Q: What does GFN1-xTB (tight binding) give for In2Al3P5 [I-4m2] (at 3 GPa)?
A: The lowest optical phonon at the zone centre (negative if imaginary) is 43.12 cm⁻¹.

Q: What does HSE06 give for ordered MgGe0.5Si0.5As2 [I-4, No. 82] (lattice fixed to that of Mg2SnSiAs4)?
A: The lowest optical phonon at the zone centre (negative if imaginary) is 86.43 cm⁻¹.